compound & space group & functional & result \\
\hline
La4O4Se2S & Amm2 & r²SCAN & isochoric heat capacity (50 K) 67 J/(mol K); isochoric heat capacity (100 K) 145 J/(mol K); isochoric heat capacity (200 K) 218 J/(mol K); isochoric heat capacity (298 K) 245 J/(mol K); isochoric heat capacity (600 K) 266 J/(mol K); isochoric heat capacity (1000 K) 272 J/(mol K) \\
Zn3Cs4F10 & Cmce & r²SCAN & vibrational entropy (50 K) 87 J/(mol K); vibrational entropy (100 K) 221 J/(mol K); vibrational entropy (200 K) 434 J/(mol K); vibrational entropy (298 K) 581 J/(mol K); vibrational entropy (600 K) 864 J/(mol K); vibrational entropy (1000 K) 1078 J/(mol K) \\
GaTi3N & Pm-3m & r²SCAN & energy above hull 111 meV/atom; cohesive energy 5.40 eV/atom; states at Fermi level 0.82 per eV per atom; unenhanced Sommerfeld coefficient 9.70 mJ/(mol K²); density 5.51 g/cm³ \\
ZnRhTe & F-43m & PBEsol+DMFT & electronic heat capacity coefficient γ 3.333 mJ/(mol K²) \\
ScInTe3 & P3m1 & r²SCAN+rVV10, harmonic, at constant volume & harmonic heat capacity at 298 K by r2SCAN 120.5 J/(mol K) \\
NiPtFeSi3 & Pmm2 & PBEsol+DMFT & electronic heat capacity coefficient γ 11.382 mJ/(mol K²) \\
barium digermanate (BaGe2O5) & Cmce & r²SCAN & isochoric heat capacity (50 K) 22.4 J/(mol K); isochoric heat capacity (100 K) 60.0 J/(mol K); isochoric heat capacity (200 K) 116.8 J/(mol K); isochoric heat capacity (298 K) 148.8 J/(mol K); isochoric heat capacity (600 K) 183.2 J/(mol K); isochoric heat capacity (1000 K) 193.6 J/(mol K) \\
MgVO2 & R-3m & r²SCAN+U & isochoric heat capacity (50 K) 3.2 J/(mol K); isochoric heat capacity (100 K) 20.0 J/(mol K); isochoric heat capacity (200 K) 56.8 J/(mol K); isochoric heat capacity (298 K) 75.6 J/(mol K); isochoric heat capacity (600 K) 92.8 J/(mol K); isochoric heat capacity (1000 K) 97.2 J/(mol K) \\
SnGa2Au3 & Pmma & r²SCAN & energy above hull 77 meV/atom; cohesive energy 3.31 eV/atom; states at Fermi level 0.31 per eV per atom; unenhanced Sommerfeld coefficient 4.38 mJ/(mol K²); density 11.48 g/cm³; formation energy with spin-orbit coupling -0.121 eV/atom \\
CoNi4O8 & C2/m & r²SCAN+U & energy above hull 75 meV/atom; states at Fermi level 0.12 per eV per atom; unenhanced Sommerfeld coefficient 3.6 mJ/(mol K²); density 5.40 g/cm³ \\
NiYP2 & I-4m2 & PBEsol+DMFT & electronic heat capacity coefficient γ 3.236 mJ/(mol K²) \\
Zn2CrN3 & Cmc21 & r²SCAN & isochoric heat capacity (50 K) 17.4 J/(mol K); isochoric heat capacity (100 K) 47.4 J/(mol K); isochoric heat capacity (200 K) 88.8 J/(mol K); isochoric heat capacity (298 K) 112.2 J/(mol K); isochoric heat capacity (600 K) 138.0 J/(mol K); isochoric heat capacity (1000 K) 145.2 J/(mol K) \\